Crystal; Space group; Case; Functional; Remark; Result; measured
Hf4N4At3Br; Fmm2; -; rVV10; -; ΔE_f -1.52 eV atom⁻¹; -
AlSr2O3F; P4/nmm; temperature: 300 K; r2SCAN; -; "lattice contribution to the thermal conductivity 6.7 W/mK; κ_lat without phonon-isotope scattering 6.7 W/mK; κ_lat (grain size 100 nm) 5.1 W/mK; phonon thermal diffusivity D_ph 2.6 mm²/s; C_V per unit volume 2.54 MJ/(m³ K); mode-heat-capacity-weighted average anharmonic linewidth as a percentage of frequency 2.2"; -
Ag2KPS4; I-42m; at the r2SCAN geometry; an optimally tuned hybrid with spin-orbit coupling; -; calculated min. direct gap 3.39 eV; -
Ba5CrN5; C2/m; -; r2SCAN+rVV10; -; "m*_DOS (electrons) 2.1 m_e; conduction band effective density of states N_c at 300 K 7.4e+19 cm⁻³; ΔE to next CB 0.37 eV; effective mass of holes 1.5 m_e; hole DOS effective mass 3.7 m_e; N_V (300 K) 1.8e+20 cm⁻³"; -
Pd6La2P(0001); R-3m; 5.7-Å-thick slab; r2SCAN; -; density of electronic states g(E) within roughly 0.2 eV on either side of the Fermi level 0.486 states/eV per atom; -
VCdMgO4; Cm; -; MACE-MPA-0 (machine-learned potential); -; bulk modulus K 110 GPa; -
GaFeF5; Immm; -; r2SCAN+U; -; "antiferromagnetic transition temperature 0.98 K; mean-field transition temperature T_MF 7.7 K; Curie–Weiss temperature -12 K; width of the magnon spectrum 1.2 meV; maximum spin wave speed c_max 0.63 km s⁻¹"; -
CuIrSrGe2; I-4m2; -; r2SCAN; -; "plasma frequency ω_p 4.92 eV; √⟨v_F²⟩ 6.32 ×10⁵ m/s; ρλ 13.5 ×10⁻¹⁶ Ω m²; lowest plasma frequency ω_p 4.76 eV; max. plasma freq. 4.99 eV; figure of merit ρλ along the optimal transport axis 12.8 ×10⁻¹⁶ Ω m²"; -
ordered Zr0.5Hf0.5O2; R-3m; -; LDA; -; ΔE_f -3.91 eV atom⁻¹; -
PuLi2Br6; P-31c; -; r2SCAN+rVV10; -; cell volume per atom 28.0 A^3/atom; -
In3Tl2Br5; C2/m; -; r2SCAN+rVV10 shifted to the HSE06 gap; -; "n_b(589 nm) 2.67; refractive index (589 nm, 14° from c) 2.68; RI at 589 nm (vibration direction 44° from a) 2.68"; -
Ca2CoNi2; Immm; -; r2SCAN; -; "distance between the nearest cobalt and nickel atoms 2.39 Å; distance between the nearest calcium and nickel atoms 2.96 Å"; -
AlTi2N; R-3m; -; r2SCAN; -; "plasma frequency ω_p 3.70 eV; √⟨v_F²⟩ 3.99 ×10⁵ m/s; ρλ 15.7 ×10⁻¹⁶ Ω m²; lowest plasma frequency ω_p 3.66 eV; max. plasma freq. 3.78 eV; figure of merit ρλ along the optimal transport axis 14.8 ×10⁻¹⁶ Ω m²"; -
Pd4Sc5Si6; Immm; -; r2SCAN; -; "C11 213 GPa; C12 107 GPa; C13 72.9 GPa; C22 261 GPa; C23 81.8 GPa; C33 206 GPa"; -
AgRu3Y4; P4/mmm; -; r2SCAN; -; "average net Bader charge per Y atom 1.52 e; average net Bader charge per Ru atom -1.67 e; average net Bader charge per Ag atom -1.09 e"; -
ScBaSi; P4/nmm; -; r2SCAN; -; "magnitude of e²qQ/h at the Sc site 22.6 MHz; highest ν_NQR(Sc) 4.84 MHz; V_zz at the Si nucleus 1.87 ×10²¹ V/m²; asymmetry parameter of the electric field gradient at Si 0.00"; -
InAu2NiO6; C2/c; -; r2SCAN+U and HSE06; -; "band center of the strongest IR absorption 658 1/cm; IR intensity of the most intense mode 763 km/mol; total infrared intensity 4396 km/mol; ω_LO,max 767 1/cm"; -
Sc4Bi3Te; Cmmm; interstitial S; r2SCAN+rVV10; sensitive to the k-mesh; binding energy of an extra sulfur atom to the host lattice 0.07 eV; -
C16H20N6O8Zn; P-1; -; r2SCAN+rVV10; -; "electron effective mass along an axis tilted 14 degrees from [1−10] 1.8 m_e; electron effective mass along an axis tilted 21 degrees from [11−1] 2.8 m_e; electron effective mass along an axis tilted 20 degrees from [011] 8.7 m_e"; -
VCs3Cl7; P4/mbm; -; r2SCAN+U+rVV10; -; "energy above hull (E_hull) 31 meV atom⁻¹; density 3.37 g/cm^3"; -
Zr8Fe2Pd; C2/m; -; r2SCAN; -; "average net Bader charge per Zr atom 0.79 e; average net Bader charge per Fe atom -2.09 e; average net Bader charge per Pd atom -2.12 e"; -
Al2O3; P-3m1; -; r2SCAN, Reuss's bound at 300 K; -; bulk modulus (Reuss bound) at 300 K calculated with r²SCAN 176.8 GPa; Al2O3 (phase not stated): bulk modulus = 251.2 GPa (adiabatic)
Bi4O4Se3; Amm2; In atom occupying a Bi lattice site; the study of a defect (r2SCAN, along one configuration coordinate); -; "defect emission linewidth (FWHM) at T = 300 K 0.46 eV; Huang–Rhys parameter S of the defect center 20.7"; -
AuCuNa4As2; C2/m; -; r2SCAN; -; "magnitude of e²qQ/h at the Cu site 40.2 MHz; highest ν_NQR(Cu) 20.9 MHz; V_zz at the As nucleus 8.52 ×10²¹ V/m²; asymmetry parameter of the electric field gradient at As 0.10; magnitude of e²qQ/h at the As site 64.1 MHz; highest ν_NQR(As) 32.1 MHz"; -